DFT results

Compound	Space group	Method	Result
CaBi<sub>2</sub>ScO<sub>6</sub> (calcium bismuth scandium oxide)	R3	r2SCAN meta-GGA	valence band effective density of states N<sub>v</sub> at room temperature 1.6e+20 cm^-3; energy separation to the next valence band of the same spin 0.45 eV; E<sub>VBM</sub> − E<sub>VBM</sub>(opposite spin) 0.25 eV
NiNF	P-3m1	r²SCAN+rVV10	valence band effective density of states N<sub>v</sub> at room temperature 1.6e+21 cm^-3; energy separation to the next valence band of the same spin 0.00 eV; E<sub>VBM</sub> − E<sub>VBM</sub>(opposite spin) 0.10 eV
Mn<sub>2</sub>UNpO<sub>8</sub> (manganese uranium neptunium oxide)	Cmmm	r²SCAN+U	valence band effective density of states N<sub>v</sub> at room temperature 2.2e+19 cm^-3; energy separation to the next valence band of the same spin 0.47 eV; E<sub>VBM</sub> − E<sub>VBM</sub>(opposite spin) 1.52 eV
Ce2NiSiI2	P3m1	r²SCAN+rVV10	valence band effective density of states N<sub>v</sub> at room temperature 6.9e+19 cm^-3; energy separation to the next valence band of the same spin 0.00 eV; E<sub>VBM</sub> − E<sub>VBM</sub>(opposite spin) 0.10 eV
CaNiFeO(PO<sub>4</sub>)<sub>2</sub>	Pnma	r²SCAN+U	valence band effective density of states N<sub>v</sub> at room temperature 6.6e+20 cm^-3; energy separation to the next valence band of the same spin 0.00 eV; E<sub>VBM</sub> − E<sub>VBM</sub>(opposite spin) 0.02 eV
Cr<sub>3</sub>(P<sub>2</sub>O<sub>7</sub>)<sub>2</sub>	P-1	r²SCAN+U	valence band effective density of states N<sub>v</sub> at room temperature 6.7e+20 cm^-3; energy separation to the next valence band of the same spin 0.00 eV; E<sub>VBM</sub> − E<sub>VBM</sub>(opposite spin) 1.88 eV
NpSb<sub>2</sub>O<sub>6</sub>	C2/m	r²SCAN+rVV10	valence band effective density of states N<sub>v</sub> at room temperature 3.8e+19 cm^-3; energy separation to the next valence band of the same spin 0.25 eV
MgCr<sub>3</sub>(SO<sub>4</sub>)<sub>3</sub>(SeO<sub>4</sub>)<sub>3</sub>	P1	r²SCAN+U	valence band effective density of states N<sub>v</sub> at room temperature 8.4e+20 cm^-3; energy separation to the next valence band of the same spin 0.01 eV; E<sub>VBM</sub> − E<sub>VBM</sub>(opposite spin) 0.62 eV
Cs<sub>3</sub>V<sub>2</sub>Br<sub>9</sub> (cesium vanadium bromide)	P6<sub>3</sub>/mmc	r²SCAN+U+rVV10	valence band effective density of states N<sub>v</sub> at room temperature 2.1e+20 cm^-3; energy separation to the next valence band of the same spin 0.00 eV; E<sub>VBM</sub> − E<sub>VBM</sub>(opposite spin) 0.46 eV
NiMn<sub>2</sub>O<sub>8</sub> (nickel manganese oxide)	P-3	r²SCAN+U+rVV10	valence band effective density of states N<sub>v</sub> at room temperature 2.3e+20 cm^-3; energy separation to the next valence band of the same spin 0.15 eV; E<sub>VBM</sub> − E<sub>VBM</sub>(opposite spin) 0.38 eV
RbNa<sub>2</sub>NpI<sub>6</sub> (rubidium sodium neptunium iodide)	R3	r²SCAN+rVV10	valence band effective density of states N<sub>v</sub> at room temperature 3.3e+20 cm^-3; energy separation to the next valence band of the same spin 0.07 eV; E<sub>VBM</sub> − E<sub>VBM</sub>(opposite spin) 1.18 eV
CrHfTiO6	P42nm	r²SCAN+U	valence band effective density of states N<sub>v</sub> at room temperature 4.7e+19 cm^-3; energy separation to the next valence band of the same spin 0.00 eV; E<sub>VBM</sub> − E<sub>VBM</sub>(opposite spin) 0.20 eV
RbTi<sub>2</sub>Cl<sub>6</sub> (rubidium titanium chloride)	C2/m	r²SCAN+U+rVV10	valence band effective density of states N<sub>v</sub> at room temperature 6.9e+20 cm^-3; energy separation to the next valence band of the same spin 0.42 eV; E<sub>VBM</sub> − E<sub>VBM</sub>(opposite spin) 2.82 eV
KLiRhF<sub>6</sub> (potassium lithium rhodium fluoride)	P312	r2SCAN meta-GGA	valence band effective density of states N<sub>v</sub> at room temperature 1.2e+21 cm^-3; energy separation to the next valence band of the same spin 0.01 eV; E<sub>VBM</sub> − E<sub>VBM</sub>(opposite spin) 0.35 eV
Co<sub>4</sub>InO<sub>8</sub> (cobalt indium oxide)	Cm	r²SCAN+U	valence band effective density of states N<sub>v</sub> at room temperature 7.4e+20 cm^-3; energy separation to the next valence band of the same spin 0.09 eV; E<sub>VBM</sub> − E<sub>VBM</sub>(opposite spin) 0.01 eV
TlZnPuS3	Cmcm	r²SCAN+rVV10	valence band effective density of states N<sub>v</sub> at room temperature 6.5e+19 cm^-3; energy separation to the next valence band of the same spin 0.05 eV; E<sub>VBM</sub> − E<sub>VBM</sub>(opposite spin) 1.27 eV